Calculated properties

compound & symmetry & case & method & remark & result \\
\hline
Mn$_2$RhPt$_9$ & P4/mmm & - & r²SCAN & - & net moment 0.00 μB/atom \\
RhSi(100)/In$_2$O$_3$(100) & - & - & r2SCAN+rVV10 & - & shortest distance across 1.62 Å \\
Cs2K3NpO6 & C2/m & - & r2SCAN+SOC & - & valence spin splitting 0.00 meV; valence spin splitting coefficient α 0.00 eV Å; conduction spin splitting 0.00 meV; conduction spin splitting coefficient α 0.00 eV Å \\
Ir$_{15}$O$_2$ & P$\bar{3}$ & - & r²SCAN & - & energy of formation 0.12 eV/atom \\
Fe2P-type Pt$_2$Ge & P$\bar{6}$2m & - & optB88-vdW & - & energy of formation -0.31 eV/atom \\
SrCaTe4 & P4/nbm & - & HSE & - & lattice constant a 6.939 Å; lattice constant c 8.246 Å; density 5.337 g/cm³; mean distance to the nearest neighbour 2.975 Å \\
CrBr2 & P42/mnm & (001) surface, 9.4 Å film & PET-OMat-S+D3(BJ) (machine-learned potential) & - & surface energy 0.56 J/m2 \\
MnCrGeF$_6$ & Cc & - & r2SCAN+U & - & Curie Weiss temperature -10 K \\
Nb$_2$AuGa$_3$ & P6$_3$/mmc & - & r²SCAN & - & reflectance (450 nm) 49 %; reflectance (550 nm) 53 %; reflectance (633 nm) 53 %; reflectance (650 nm) 51 % \\
Zr$_2$PtAl$_3$ & P6$_3$/mmc & - & r²SCAN & - & quadrupole coupling size (Al) 4.22 MHz; highest NQR line (Al) 1.20 MHz \\
CuInTe$_2$(110) grown on InGaSb$_2$(112) [zincblende (110)], coincidence cell 2 & - & - & r2SCAN+rVV10 with HSE06 band edges & not checked against measurements & valence offset (film less substrate) -0.41 eV; conduction offset (film less substrate) 0.31 eV \\
Cs2KMg2Br7 & I4/mmm & - & HSE & - & theoretical least direct gap 4.87 eV; theoretical band gap with spin-orbit coupling 4.42 eV \\
OsSbSe & P2$_1$/c & H in an interstitial position & r2SCAN with HSE06 band edges & - & zero phonon line (hole capture at charge 0) 1.33 eV; relaxation energy (hole capture at charge 0) 0.26 eV; emission peak if radiative (hole capture at charge 0) 1.07 eV; emission width at 300 K (hole capture at charge 0) 0.32 eV \\
ordered MgSn$_{0.5}$Si$_{0.5}$P$_2$ & I$\bar{4}$ & Sn vacancy, in the growth that favours it most & r2SCAN with HSE06 band edges & further charges may be stable & formation energy with Fermi level at valence band top (charge +4) 1.80 eV; formation energy with Fermi level at valence band top (charge +3) 1.16 eV; formation energy with Fermi level at valence band top (charge +2) 0.88 eV; formation energy with Fermi level at valence band top (charge +1) 1.89 eV; formation energy with Fermi level at valence band top (charge 0) 2.98 eV; formation energy with Fermi level at valence band top (charge -1) 5.25 eV \\
Ba3LaAu2Ga6 & P6/mmm & - & r²SCAN & - & colour CIELAB (L*) 76; colour CIELAB (a*) -4; colour CIELAB (b*) 18; colour CIELAB (C*) 18 \\
MnIn$_2$Se$_2$S$_2$ & C2 & - & r2SCAN+rVV10 & - & elastic constant (C46) -0.3 GPa \\
BaLaMn$_2$Se$_5$ & P4/mmm & - & r2SCAN+rVV10 & - & bulk modulus 53 GPa \\
YSi$_3$(101) & I4/mmm & terminated by a half layer of Si, with Y beneath & r²SCAN & - & tensile surface stress averaged over directions 1.8 N/m \\
ordered Mg$_{0.5}$Zn$_{0.5}$Se(11$\bar{2}$0) & P3m1 & MgZnSe$_2$-terminated, with MgZnSe$_2$ beneath, from the bulk band edges & HSE & - & surface ionization energy 6.49 eV \\
Cu$_2$Cd$_2$In(10$\bar{1}$1) & P$\bar{3}$m1 & - & r²SCAN & - & surface energy 0.88 J/m2 \\
Li$_2$TiO$_3$ & Cmmm & on the lattice of Li2ZrO3 & SevenNet-0+D3(BJ) (machine-learned potential) & - & lowest optical phonon at the zone centre (negative if imaginary) -381.8 cm⁻¹ \\
Hf$_2$Nb$_3$P$_2$ & C2/m & - & r²SCAN & - & absorption of a small sphere in water (400 to 700 nm) 12 μm²/μm³; absorption of a small sphere in water (700 to 1350 nm) 4.7 μm²/μm³ \\
Ca$_6$TeSe$_5$ & C2/m & electrons in the conduction band & HSE06+SOC & - & highest power factor over relaxation time (300 K) 10 ×10¹⁰ W/(m K² s); highest power factor over relaxation time (600 K) 28 ×10¹⁰ W/(m K² s); highest power factor over relaxation time (900 K) 48 ×10¹⁰ W/(m K² s) \\
tetragonal chalcocite (Cu$_2$S) & - & - & r²SCAN & - & shear modulus 32 GPa; Young's modulus 87 GPa \\